First-principles data

r²SCAN+rVV10 predicts that amorphous antimony-tellurium-selenium (50 at.% Sb, 25 at.% Te and 25 at.% Se) (remark: a learned potential made the glass; this method failed its lab check; its conductivities tend to be low) has an AF thermal conductivity at 600 K of 0.163 W m⁻¹ K⁻¹.
r²SCAN+rVV10 gives amorphous In0.75Si0.25Ox (remark: a learned potential made the glass; this method failed its lab check; its conductivities tend to be low) an AF thermal conductivity at 100 K of 0.391 W m⁻¹ K⁻¹, an AF thermal conductivity at 150 K of 0.502 W m⁻¹ K⁻¹, an AF thermal conductivity at 200 K of 0.575 W m⁻¹ K⁻¹, an AF thermal conductivity at 250 K of 0.626 W m⁻¹ K⁻¹, an AF thermal conductivity at 400 K of 0.704 W m⁻¹ K⁻¹ and an AF thermal conductivity at 500 K of 0.729 W m⁻¹ K⁻¹.
r²SCAN+rVV10 gives amorphous TeO2-B2O3 (molar ratio 70:30) (remark: a learned potential made the glass; this method failed its lab check; its conductivities tend to be low) an AF thermal conductivity at 100 K of 0.287 W m⁻¹ K⁻¹, an AF thermal conductivity at 150 K of 0.362 W m⁻¹ K⁻¹, an AF thermal conductivity at 200 K of 0.414 W m⁻¹ K⁻¹, an AF thermal conductivity at 250 K of 0.452 W m⁻¹ K⁻¹, an AF thermal conductivity at 400 K of 0.521 W m⁻¹ K⁻¹ and an AF thermal conductivity at 500 K of 0.547 W m⁻¹ K⁻¹.
r²SCAN+rVV10 gives amorphous Hf0.59La0.22Ti0.19Ox (remark: a learned potential made the glass; this method failed its lab check; its conductivities tend to be low) an AF thermal conductivity at 600 K of 0.930 W m⁻¹ K⁻¹.
r²SCAN+rVV10 gives amorphous Se0.93Sn0.07 (remark: a learned potential made the glass; this method failed its lab check; its conductivities tend to be low) an AF thermal conductivity at 100 K of 0.122 W m⁻¹ K⁻¹, an AF thermal conductivity at 150 K of 0.128 W m⁻¹ K⁻¹, an AF thermal conductivity at 200 K of 0.130 W m⁻¹ K⁻¹, an AF thermal conductivity at 250 K of 0.131 W m⁻¹ K⁻¹, an AF thermal conductivity at 400 K of 0.132 W m⁻¹ K⁻¹ and an AF thermal conductivity at 500 K of 0.133 W m⁻¹ K⁻¹.
r²SCAN+rVV10 gives amorphous Se0.73Ge0.27 (remark: a learned potential made the glass; this method failed its lab check; its conductivities tend to be low) an AF thermal conductivity at 600 K of 0.143 W m⁻¹ K⁻¹.
r²SCAN+rVV10 gives amorphous silicon-carbon (18 at.% Si and 82 at.% C, mass density 2.931 g cm⁻³) (remark: a learned potential made the glass; this method failed its lab check; its conductivities tend to be low) an AF thermal conductivity at 600 K of 1.98 W m⁻¹ K⁻¹.
r²SCAN+rVV10 predicts that amorphous Ge0.4Te0.36Se0.24 (remark: a learned potential made the glass; this method failed its lab check; its conductivities tend to be low) has an AF thermal conductivity at 600 K of 0.154 W m⁻¹ K⁻¹.
r²SCAN+rVV10 predicts that amorphous Sn0.42Mg0.3Zr0.2Zn0.08Ox (remark: a learned potential made the glass; this method failed its lab check; its conductivities tend to be low) has an AF thermal conductivity at 600 K of 1.03 W m⁻¹ K⁻¹.
r²SCAN+rVV10 gives amorphous Si0.6La0.26Al0.14Ox (remark: a learned potential made the glass; this method failed its lab check; its conductivities tend to be low) an AF thermal conductivity at 600 K of 0.853 W m⁻¹ K⁻¹.
r²SCAN+rVV10 predicts that amorphous SiZrTiOx (Si:Zr:Ti = 55:25:20) (remark: a learned potential made the glass; this method failed its lab check; its conductivities tend to be low) has an AF thermal conductivity at 600 K of 0.989 W m⁻¹ K⁻¹.
r²SCAN+rVV10 predicts that amorphous Se0.63Ge0.18Sn0.13Sb0.06 (remark: a learned potential made the glass; this method failed its lab check; its conductivities tend to be low) has an AF thermal conductivity at 600 K of 0.159 W m⁻¹ K⁻¹.
r²SCAN+rVV10 gives amorphous Zr0.91Y0.09Ox (remark: a learned potential made the glass; this method failed its lab check; its conductivities tend to be low) an AF thermal conductivity at 600 K of 1.25 W m⁻¹ K⁻¹.
r²SCAN+rVV10 gives amorphous Ge19Se55Te26 (remark: a learned potential made the glass; this method failed its lab check; its conductivities tend to be low) an AF thermal conductivity at 100 K of 0.118 W m⁻¹ K⁻¹, an AF thermal conductivity at 150 K of 0.124 W m⁻¹ K⁻¹, an AF thermal conductivity at 200 K of 0.126 W m⁻¹ K⁻¹, an AF thermal conductivity at 250 K of 0.127 W m⁻¹ K⁻¹, an AF thermal conductivity at 400 K of 0.128 W m⁻¹ K⁻¹ and an AF thermal conductivity at 500 K of 0.128 W m⁻¹ K⁻¹.
r²SCAN+rVV10 gives amorphous Ta0.65Al0.27Hf0.08Ox (remark: a learned potential made the glass; this method failed its lab check; its conductivities tend to be low) an AF thermal conductivity at 100 K of 0.336 W m⁻¹ K⁻¹, an AF thermal conductivity at 150 K of 0.461 W m⁻¹ K⁻¹, an AF thermal conductivity at 200 K of 0.555 W m⁻¹ K⁻¹, an AF thermal conductivity at 250 K of 0.626 W m⁻¹ K⁻¹, an AF thermal conductivity at 400 K of 0.754 W m⁻¹ K⁻¹ and an AF thermal conductivity at 500 K of 0.798 W m⁻¹ K⁻¹.